Computed values

[r²SCAN+U] NiTeO4 (space group P21/c): volume = 11.0 Å³ per atom
[GGA-PBEsol] Hf2Zn3In (space group Fmmm), neutral Hf vacancy (next to 2 Hf, 4 In and 8 Zn), 36-atom cell: density of states within about 0.4 eV of the Fermi level = 0.519 states/eV per atom
[HSE] tetragonal CoMnGaSe₄ (space group #91): calculated band gap = 0.24 eV
[r²SCAN+rVV10] tetragonal BaAgSb₂ (space group #129): interband ε2 (3 eV) = 8.8, interband ε2 (5 eV) = 8.4
[r²SCAN+rVV10] P6₃/mmc RhTe(101̄0) on top of I4₁md NbP(001): shortest distance across = 2.44 Å
[r²SCAN] orthorhombic Ca₅Rh₂Au₂ (space group #64): nearest neighbours (Rh–Rh) = 2.60 Å, nearest neighbours (Ca–Rh) = 3.00 Å, nearest neighbours (Ca–Au) = 3.04 Å
[r²SCAN+U] BaNiF4 (space group Cmc21), (010) surface, ending in F over F and Ba: calculated gap at face = 5.00 eV
[r²SCAN] La2RuCu3Sn4 (space group P-4m2) (remark: metallic, and in good metals electrons carry most of the heat): bulk over shear modulus = 2.68, longitudinal sound speed = 4.08 km/s, transverse sound speed = 2.04 km/s, mean sound speed = 2.29 km/s, Debye temperature = 244 K, minimum lattice thermal conductivity = 0.58 W/(m K)
[r²SCAN] Rb2CaNpO6 (space group Fm-3m): net magnetic moment = 0.10 μB per atom
[PET-MAD, harmonic, on a structure that the potential relaxed and DFT didn't] monoclinic Au₄MoO₄ (space group #14): lowest optical phonon at Γ (negative if imaginary) by a learned potential = 13 cm⁻¹, highest phonon at Γ without the LO shift by a learned potential = 872 cm⁻¹, lowest phonon among the waves that double the cell (negative if imaginary) by a learned potential = 6 cm⁻¹, most imaginary phonon (negative, or 0 if there is none) by a learned potential = 0 cm⁻¹, top of the phonon spectrum by a learned potential = 872 cm⁻¹, mean phonon frequency by a learned potential = 265 cm⁻¹
[HSE06+SOC] rhombohedral Tl₃SbS₃ (space group #160), negative charge carriers (e⁻): Seebeck coefficient at 900 K (doping 1e+18 per cm³) = -640 μV/K, Seebeck coefficient at 900 K (doping 1e+19 per cm³) = -442 μV/K, Seebeck coefficient at 900 K (doping 1e+20 per cm³) = -252 μV/K, Seebeck coefficient at 900 K (doping 1e+21 per cm³) = -96 μV/K
[r²SCAN with HSE06's shift] a-As₁₈Ga₆Ge₁₄Se₆₂ (remark: a learned potential made the glass): refractive index at 1550 nm = 2.605
[r²SCAN] Ca3PdGa2 (space group Pnma): formation energy = -0.57 eV per atom
[r²SCAN+U+rVV10] monoclinic WP₅O₁₅ (space group #11): mean Bader basin volume (W) = 9.8 Å³, mean Bader basin volume (P) = 3.0 Å³, mean Bader basin volume (O) = 16.6 Å³
[GLLB-SC] hexagonal Xe (space group #194), at a pressure of 4 GPa: hole mass (harmonic mean over directions) = 0.976 m_e
[r²SCAN+SOC] FePdCu (space group C2/m): magnetic anisotropy constant = 0.19 MJ/m³, magnetic anisotropy energy = 0.047 meV per magnetic atom, magnetic anisotropy field = 0.48 T, magnetic hardness parameter = 0.49, bound on the energy product = 203 kJ/m³, spin magnetisation = 1.01 T
[r²SCAN+U shifted to the HSE06 gap] U3O8 (space group Cmmm): calculated onset above band gap = 0.11 eV, onset of direct absorption at 10 per μm = 3.24 eV, direct absorption at 589 nm = 0.00 per μm, efficiency of an ideal solar cell 0.5 μm thick by direct absorption = 5.1 %
[r²SCAN] monoclinic MgAu₃Zn (space group #11): mean Bader charge (Mg) = 1.64 e, mean Bader charge (Au) = -0.72 e, mean Bader charge (Zn) = 0.52 e
[SOGGA] monoclinic TiPt₂CuAl₂ (space group #10), Fe substituting for Pt (12-fold site), on 1 of 12 sublattice sites: density of states within about 0.4 eV of the Fermi level = 0.504 states/eV per atom, spin polarisation near the Fermi level = -13.83 %, largest spin moment on one atom = 2.372 μB
[r²SCAN] hexagonal LiSmSn (space group #186): reflectance (450 nm) = 38 %, reflectance (550 nm) = 47 %, reflectance (633 nm) = 51 %, reflectance (650 nm) = 50 %
[r²SCAN] rhombohedral BaIrCuZn (space group #160): shear modulus = 25.2 GPa, Young's modulus = 67.5 GPa, Poisson ratio = 0.34, density = 8.37 g/cm³, hydrostatic bulk modulus = 66.9 GPa, universal anisotropy index = 2.8
[MACE-MPA-0 (machine-learned potential)] AgAlSnTe4 (space group I-4) (remark: without LO-TO splitting): highest zone-center phonon frequency = 281 cm⁻¹
[r²SCAN+rVV10] 2D heterostructure PtSTe/MoSe₂: binding energy = 16.03 meV/Å², spacing = 3.712 Å, interface dipole = -0.07 eV
[r²SCAN+rVV10 and r²SCAN] trigonal Cs₃Sb₂Br₉ (space group #164): hole Frohlich coupling = 5.50, mean longitudinal polar phonon = 17 meV
[r²SCAN] hexagonal Hf₂CAs (space group #194), -1% (0001) biaxial strain: lattice constant a = 3.413 Å, lattice constant c = 12.39 Å, density = 11.79 g/cm³, mean distance to the nearest neighbour = 2.423 Å, shortest distance from Hf to its first shell of neighbours = 2.328 Å, longest distance from Hf to its first shell of neighbours = 2.328 Å
[r²SCAN] orthorhombic La₆Co₂Bi (space group #71): formation energy = -0.23 eV per atom
[r²SCAN] tetragonal BaNiRhSb₂ (space group #119): plasma frequency = 4.05 eV, rms Fermi velocity = 4.50 ×10⁵ m/s, resistivity times mean free path = 14.4 ×10⁻¹⁶ Ω m², lowest plasma frequency = 3.63 eV, highest plasma frequency = 4.24 eV, resistivity times mean free path along best axis = 12.2 ×10⁻¹⁶ Ω m²
[r²SCAN] orthorhombic CdV₄O₁₁ (space group #63): bulk modulus = 40 GPa
[r²SCAN] NdTa3O9 (space group P21/m), (10-2) surface: surface energy = 0.89 J/m²
[r²SCAN with HSE06 band edges] delafossite AgRhO₂ (space group #166), antisite Ag on the Rh sublattice, at the allowed chemical potentials that minimize its formation energy: formation energy with Fermi level at valence band top (charge -2) = 5.04 eV
[r²SCAN] fluorite CaF₂, complex formed by La substituting for Ca and the F self-interstitial: transition level above valence band (+1/0) = 0.27 eV
[r²SCAN+rVV10 with HSE06 band edges] orthorhombic CsAsSe₂ (space group #61), H in an interstitial position, at the allowed chemical potentials that minimize its formation energy (remark: further charges may be stable): formation energy with Fermi level in mid gap = 1.40 eV